At the PET-OMat-S (machine-learned potential) level, Ga₂In₃P₂Sb₃ (R3m, #160) shows a unit cell volume (hexagonal axes) of 899.2 Å³, a number of formula units Z of 3 and a volume per atom of 29.97 Å³. According to r²SCAN, Al₃Re₄Si₅ (Pmm2, #25) has a unit cell volume (Z = 1) of 159.6 Å³. At the PET-OMat-S (machine-learned potential) level, Sn₆CuAu₂Ni₃ (P-3m1, #164) shows a unit cell volume (12 atoms) of 233.9 Å³ and a volume per atom of 19.49 Å³. At the SG4 level, NiCoV (Imm2, #44) shows a unit cell volume of 65.67 Å³, a number of atoms in the cell of 6 and a volume per atom of 10.95 Å³. At the r²SCAN level, KMgH3 (Pm-3m) shows a unit cell volume (Z = 1) of 63.65 Å³. At the r²SCAN level, LiFeVSe3 (P21/m) shows a unit cell volume (Z = 2) of 231.6 Å³ and a volume per atom of 19.30 Å³. According to SevenNet-0 (machine-learned potential), CdMg₄O₅ (Immm, #71) has a unit cell volume (20 atoms) of 210.7 Å³. According to PBE, TiFeLa₂O₆ (P4/mmm, #123) (remark: doubtful: the cells may be in different spin or electronic states, so their differences needn't come from the stated change) has a unit cell volume (Z = 1) of 119.4 Å³ and a volume per atom of 11.94 Å³. According to r²SCAN, Ca₄GeO₆ (R-3c, #167) has a unit cell volume (hexagonal axes) of 815.8 Å³ and a number of atoms in the cell of 66. According to EAM (force field), NiCo (R-3m, #166) has a unit cell volume (hexagonal axes, 6 atoms) of 67.47 Å³. At the PET-OMat-S (machine-learned potential) level, Rh3Ni (Fmmm) shows a unit cell volume (16 atoms) of 213.1 Å³. According to r²SCAN, K2S3 (Cmc21) has a unit cell volume of 545.8 Å³ and a number of atoms in the cell of 20. At the PBEsol level, TiS (P-6m2, #187) shows a unit cell volume of 28.61 Å³ and a number of formula units Z of 1. At the SevenNet-l3i5 (machine-learned potential) level, Nb₂TaZrN₄ (P3m1, #156) shows a unit cell volume (Z = 1) of 89.23 Å³. At the r2SCAN+D3(BJ) level, Sr₂SI₂ (C2/m, #12) shows a unit cell volume (10 atoms) of 370.8 Å³. According to PBEsol, Ag2Hg2P2Se7S (P1) has a unit cell volume of 332.6 Å³ and a number of formula units Z of 1. According to r²SCAN, TiVSiC₃ (P3m1, #156) has a unit cell volume of 69.49 Å³, a number of formula units Z of 1 and a volume per atom of 11.58 Å³. According to rev-vdW-DF2, Pb₂BaAs₂ (R-3m, #166) has a unit cell volume (hexagonal axes, Z = 3) of 482.1 Å³. At the r²SCAN level, NpInBa₂O₆ (Fm-3m, #225) shows a unit cell volume of 628.4 Å³, a number of formula units Z of 4 and a volume per atom of 15.71 Å³. At the r2SCAN+rVV10 level, TlCl (P6₃/mmc, #194) shows a unit cell volume of 127.5 Å³ and a number of formula units Z of 2. According to BEEF-vdW, NaAgCdPbO4 (I-4) has a unit cell volume of 286.7 Å³ and a number of formula units Z of 2. At the LDA level, CsRbCl8 (Pc) shows a unit cell volume of 540.7 Å³ and a number of atoms in the cell of 20. According to r2SCAN+rVV10, NbHgO₃ (P-1, #2) has a unit cell volume (10 atoms) of 148.6 Å³. According to r2SCAN+rVV10, SnCaN₂ (I-42d, #122) has a unit cell volume (16 atoms) of 248.0 Å³ and a volume per atom of 15.50 Å³. At the GFN1-xTB (tight binding) level, Pb₂SeTe (Cm, #8) shows a unit cell volume (24 atoms) of 671.5 Å³. At the r²SCAN level, KBC (P-6m2, #187) shows a unit cell volume (Z = 1) of 34.42 Å³. According to LDA, NaMgAs (P4/nmm) has a unit cell volume of 132.5 Å³ and a number of formula units Z of 2. At the MACE-MPA-0 (machine-learned potential) level, MgPt2In (I4/mmm) shows a unit cell volume of 135.5 Å³ and a number of atoms in the cell of 8. According to r2SCAN+U, Mg₃V₄P₆O₂₄ (P-1, #2) has a unit cell volume (37 atoms) of 407.0 Å³. According to PET-OMAD-S (machine-learned potential), Sn₂Si₃Ge₅ (Imm2, #44) has a unit cell volume of 476.7 Å³ and a number of formula units Z of 2. According to r²SCAN, CdKRbO₂ (I4mm, #107) has a unit cell volume of 228.6 Å³ and a number of atoms in the cell of 10. At the r²SCAN level, huntite-type DyAl₃B₄O₁₂ shows a unit cell volume (hexagonal axes) of 538.8 Å³, a number of formula units Z of 3 and a volume per atom of 8.980 Å³.